Compound, Symmetry, System, experiment, Theory, Result
BaGaGeH, P3m1, -, -, PET-OMAD-S (machine-learned potential), lowest zone-centre optic mode frequency (negative when imaginary) 97.20 cm^-1; average linear CTE at 300 K 19.81 10⁻⁶/K; linear thermal expansion coefficient perpendicular to the c axis at 300 K 8.141 10⁻⁶/K; linear thermal expansion coefficient parallel to the c axis at 300 K 43.15 10⁻⁶/K; Grüneisen parameter at 300 K 1.646; heat capacity at 300 K under constant pressure 80.52 J/(mol K)
FLiBe (Li2BeF4), Cmcm, -, Li2BeF4 (R-3): standard entropy = 124.7 J/(mol K), "a learned potential, harmonic, on a structure that the potential relaxed and DFT didn't", "upper-to-lower edge frequency ratio of the lowest phonon band gap (machine-learning potential, 1 if no gap) 1.13; zero-point energy from a machine-learned potential 72.3 meV atom⁻¹; MLIP vibrational entropy S_vib at 298 K 123.9 J/(mol K)"
W, Im-3m, -, "linear thermal expansion coefficient = 4.6 10⁻⁶/K (α), Grüneisen parameter = 1.62 (bcc), heat capacity = 23.9 J/(mol K) (bcc, 273 K), standard entropy = 32.78 J/(mol K) (bcc, 298 K)", GGA-PBEsol, average linear CTE at 300 K 4.409 10⁻⁶/K; Grüneisen parameter at 300 K 1.700; heat capacity at 300 K under constant pressure 24.18 J/(mol K); S(298.15 K) 33.01 J/(mol K)
rock-salt ScN, Fm-3m, at 3 GPa, "ScN (Fm-3m) at ambient pressure: linear thermal expansion coefficient = 8.1 10⁻⁶/K (Debye-Scherrer X-ray diffraction), heat capacity = 37 J/(mol K), standard entropy = 30 J/(mol K)", PET-OMAD-S (machine-learned potential), average linear CTE at 300 K 7.930 10⁻⁶/K; Grüneisen parameter at 300 K 1.732; heat capacity at 300 K under constant pressure 37.40 J/(mol K); S(298.15 K) 28.72 J/(mol K)
AgLaC2O6, R3, -, -, "PET-MAD, quasi-harmonic to first order, at constant pressure (on a structure that the potential relaxed and DFT didn't)", molar heat capacity Cp at 300 K using a machine-learning force field 172 J/(mol K)
ZrTi2Mo2, I4/mmm, -, -, "a learned potential, harmonic, on a structure that the potential relaxed and DFT didn't", "upper-to-lower edge frequency ratio of the lowest phonon band gap (machine-learning potential, 1 if no gap) 1; zero-point energy from a machine-learned potential 28.9 meV atom⁻¹; MLIP vibrational entropy S_vib at 298 K 176.5 J/(mol K)"
calcite-type cadmium carbonate (CdCO3), -, -, "linear thermal expansion coefficient = 18.98 10⁻⁶/K (calcite type, along c, 298 K), heat capacity = 82.39 J/(mol K) (G0_2 (calcite type), 298.15 K), standard entropy = 25.2 cal/(mol K) (298 K)", PET-OMAD-S (machine-learned potential), average linear CTE at 300 K 10.28 10⁻⁶/K; Grüneisen parameter at 300 K 1.211; heat capacity at 300 K under constant pressure 82.25 J/(mol K); S(298.15 K) 97.95 J/(mol K)
Mo7O(P2O7)6, P1, -, -, "a learned potential, harmonic, on a structure that the potential relaxed and DFT didn't", "upper-to-lower edge frequency ratio of the lowest phonon band gap (machine-learning potential, 1 if no gap) 1.06; zero-point energy from a machine-learned potential 96.7 meV atom⁻¹; MLIP vibrational entropy S_vib at 298 K 942 J/(mol K)"
Nb5Ga4, P6_3/mcm, -, -, "a learned potential, quasi-harmonic to first order, at constant pressure, on a structure that the potential relaxed and DFT didn't", molar heat capacity Cp at 300 K using a machine-learning force field 211.5 J/(mol K)
DyMg5CuAg3, P4mm, -, -, "PBEsol, quasi-harmonic to first order, at constant pressure, with the electrons' part, if any", PBEsol specific heat at constant pressure at 300 K 248 J/(mol K)
hafnium oxysulfide (HfOS), P2_13, -, -, PET-OMAD-S (machine-learned potential), lowest zone-centre optic mode frequency (negative when imaginary) 100.9 cm^-1; average linear CTE at 300 K 6.397 10⁻⁶/K; Grüneisen parameter at 300 K 1.214; heat capacity at 300 K under constant pressure 62.64 J/(mol K); S(298.15 K) 70.32 J/(mol K)
Sm2B3C2, Cmmm, -, -, "PBEsol, harmonic", upper bound over lower bound of the lowest phononic bandgap from DFT-PBEsol (taken as 1 without a gap) 1.3; ZPE (PBEsol) 85.6 meV atom⁻¹; vibrational entropy at 298 K (PBEsol) 123.2 J/(mol K); isochoric heat capacity at T = 298 K from harmonic lattice dynamics (DFT-PBEsol) 121.1 J/(mol K)